Calculated properties

* Sc4TiN4 (No. 166): r2SCAN, with faces that a learned potential relaxed and DFT didn't E_f (5 nm NP, from slabs relaxed by MLIP, not DFT) -1.696 eV per atom
* NdNiSn (No. 62): DFT-r2SCAN intrinsic resistivity at 300 K 78 micro-ohm cm
* InGa2P3 (No. 119), +3% biaxial strain in the (001) plane: PET-OMat-S (machine-learned potential) cell volume per atom 23 Å^3/atom
* zinc gallate (111)/4H silicon carbide (10-10): r2SCAN+rVV10 with HSE06 band edges valence-band edge of the film above that of the substrate -3.74 eV, conduction-band edge of the film above that of the substrate -2.46 eV
* Ba2CuGe3 (Fmmm): DFT-r2SCAN ρλ along the worst axis 169 ×10⁻¹⁶ Ω m²
* Ca3(BO3)As (No. 194): DFT-r2SCAN mh (∥ ab) 3.0 m_0, c-axis hole mass mh,c 1.5 m_0
* dicalcium stannate (No. 56): DFT-r2SCAN shortest Sn–O bond length 2.03 Å, shortest Ca–O bond length 2.22 Å
* Ba2IrGa7 (No. 115): DFT-r2SCAN unscreened Drude plasma frequency ħω_p 3.79 eV, lowest bare plasma energy over all polarisations 2.60 eV, lowest plasmon energy 12.01 eV, plasmonic FOM (−Re ε/Im ε) at 633 nm 0.44, solar absorptivity of the opaque material 38 %, daylight transmission at 10 nm thickness 25 %
* zinc germanium phosphide (100) with an AlGaN2(100) [wurtzite (11-20)] overlayer: r2SCAN+rVV10 W_sep 1.57 J m⁻², d_min (film–substrate) 1.89 Å, interface dipole potential 0.390 eV
* MoCoGa (I4mm), neutral Mo-on-Ga antisite, 27-atom cell: DFT-PBEsol avg. 1NN radial relaxation around the defect (+ outward, − inward) -0.010 Å, maximum displacement of a host atom from its unrelaxed position 0.084 Å
* Zr4InGe7 (No. 119): DFT-r2SCAN ωp 2.75 eV, root-mean-square Fermi velocity 5.29 ×10⁵ m/s, product of electrical resistivity ρ and carrier mean free path λ 36.0 ×10⁻¹⁶ Ω m², lowest plasma frequency ωp 1.87 eV, maximum Drude plasma frequency 3.10 eV, ρλ product along the best axis 28.5 ×10⁻¹⁶ Ω m²
* BiCu3O2(SeO3)2Br (No. 59): DFT-HSE06 computed electronic band gap 2.9 eV